{"compound": "MoI2", "space_group": "Cmce", "method": "AM05", "remark": "it relaxed far from the starting structure", "volume of the unit cell (Z = 24) [Å³]": 2906}
{"compound": "InGaPSb", "space_group": "Cm", "method": "GGA-PBE", "unit cell volume [Å³]": 681.4, "number of formula units Z": 6}
{"compound": "BaZnGa3", "space_group": "I-4m2", "method": "r2SCAN+rVV10", "unit cell volume [Å³]": 216.6, "number of atoms in the cell": 10}
{"compound": "SrSi2", "space_group": "P6/mmm", "method": "MACE-MPA-0 (machine-learned potential)", "volume of the conventional unit cell (Z = 1) [Å³]": 68.87}
{"compound": "InOBr", "space_group": "Pmmn", "method": "rev-vdW-DF2", "conventional cell volume [Å³]": 130.4, "number of atoms in the cell": 6}
{"compound": "LiAgV2O4F4", "space_group": "P2/c", "method": "r2SCAN+rVV10", "cell volume V (24 atoms) [Å³]": 268.1}
{"compound": "Ba2PtSi", "space_group": "P21/m", "method": "r²SCAN", "volume of the unit cell [Å³]": 250.4, "number of atoms in the cell": 8}
{"compound": "Mo8Re4CdSb2", "space_group": "I4/mmm", "method": "r²SCAN", "unit-cell volume (30 atoms) [Å³]": 536.7}
{"compound": "BaCd2Tl2", "space_group": "I4/mmm", "method": "r²SCAN", "volume of the conventional unit cell (10 atoms) [Å³]": 305.4}
{"compound": "InHf2S4", "space_group": "P2/m", "method": "r2SCAN+rVV10", "cell volume V (7 atoms) [Å³]": 168.4}
{"compound": "ZnInGaSe2STe", "space_group": "P1", "method": "r²SCAN", "conventional cell volume [Å³]": 188.6, "number of atoms in the cell": 7, "volume per atom [Å³]": 26.94}
{"compound": "ScPdCuNi3", "space_group": "R3m", "method": "r²SCAN", "volume of the unit cell (hexagonal axes, Z = 3) [Å³]": 230.6}
{"compound": "NbFeBC", "space_group": "P4/nmm", "method": "GAM", "remark": "doubtful", "volume of the conventional unit cell (Z = 2) [Å³]": 77.55, "volume per atom [Å³]": 9.694}
{"compound": "La2NF2Br", "space_group": "P-6m2", "method": "GGA-PBEsol", "cell volume V (Z = 2) [Å³]": 248.0, "volume per atom [Å³]": 20.67}
{"compound": "Y6RhZn5", "space_group": "Cmmm", "method": "MACE-MPA-0 (machine-learned potential)", "volume of the unit cell [Å³]": 536.0, "number of atoms in the cell": 24}
{"compound": "Bi2PdO4", "space_group": "P4/ncc", "method": "r2SCANh", "unit cell volume [Å³]": 443.5, "number of atoms in the cell": 28}
{"compound": "rock-salt YAs", "space_group": "Fm-3m", "method": "PET-MAD-S 1.6 (machine-learned potential)", "conventional cell volume [Å³]": 197.2, "number of atoms in the cell": 8, "volume per atom [Å³]": 24.65}
{"compound": "Hg2SiSe2S2", "space_group": "P1", "method": "r²SCAN", "volume of the unit cell [Å³]": 175.0, "number of atoms in the cell": 7}
{"compound": "Li2CoBe2", "space_group": "I4/mmm", "method": "r²SCAN", "cell volume [Å³]": 114.0, "number of formula units Z": 2}
{"compound": "Mo2SiS6", "space_group": "Aem2", "method": "r2SCAN+rVV10", "unit cell volume (Z = 4) [Å³]": 820.1}
{"compound": "Fe3O5", "space_group": "C2/c", "method": "r²SCAN", "volume of the conventional unit cell [Å³]": 322.2, "number of atoms in the cell": 32, "volume per atom [Å³]": 10.07}
{"compound": "SnGeF6", "space_group": "R-3", "method": "r²SCAN", "unit cell volume (hexagonal axes) [Å³]": 352.6, "number of formula units Z": 3}
{"compound": "LaScCo2Te2", "space_group": "P-4m2", "method": "GGA-PBE", "unit cell volume [Å³]": 127.1, "number of formula units Z": 1}
{"compound": "InGaMgO4", "space_group": "R3m", "method": "GGA-PBEsol", "unit-cell volume (hexagonal axes, 21 atoms) [Å³]": 245.3}
{"compound": "CuF3", "space_group": "P6322", "method": "r²SCAN", "volume of the unit cell [Å³]": 83.52, "number of formula units Z": 2}
{"compound": "InGaSe3", "space_group": "R3c", "method": "SevenNet-0 (machine-learned potential)", "unit cell volume (hexagonal axes) [Å³]": 767.4, "number of formula units Z": 6, "volume per atom [Å³]": 25.58}
{"compound": "ZrFe6Ge6", "space_group": "P6/mmm", "method": "PET-OMat-S (machine-learned potential)", "remark": "not the ground state", "volume of the unit cell [Å³]": 179.8, "number of atoms in the cell": 13}
{"compound": "TiMo3", "space_group": "Immm", "method": "PET-OMat-S (machine-learned potential)", "unit-cell volume [Å³]": 126.1, "number of formula units Z": 2, "volume per atom [Å³]": 15.77}
{"compound": "Ta2AlC MAX phase", "space_group": "P63/mmc", "method": "r²SCAN", "cell volume V [Å³]": 114.1, "number of atoms in the cell": 8}
{"compound": "Ba3B6Ge2O16", "space_group": "P-1", "method": "MACE-MPA-0 (machine-learned potential)", "unit cell volume (Z = 1) [Å³]": 335.7}
{"compound": "Hg6Se2Te3S", "space_group": "C2", "method": "SevenNet-l3i5 (machine-learned potential)", "remark": "doubtful: it relaxed to a cell whose proportions differ from the given one's by over 8%", "cell volume [Å³]": 775.5, "number of formula units Z": 2}
{"compound": "RbTaPdAs2", "space_group": "P3m1", "method": "r2SCAN+rVV10", "volume of the unit cell (Z = 1) [Å³]": 125.2, "volume per atom [Å³]": 25.05}